We ran r2SCAN+rVV10 on the trigonal Ta2C(01-11)/cubic MgO(100) interface (remark: this method failed a lab check: work of separation) and found that its work of separation (WoS) is 1.24 J/m^2.